| Crystal | Space group | Functional | Result |
|---|---|---|---|
| Rb2SCl4 | I4/mmm, No. 139 | r2SCAN+rVV10 | energy above the convex hull 67 meV per atom; E_coh 2.83 eV per atom; calculated density 2.61 g cm⁻³ |
| TaW | Fd-3m | Meep, on r2SCAN | dense-line contrast of the mask 90.5 %; best focus (BF) difference between two pitches on the photomask 10.2 nm |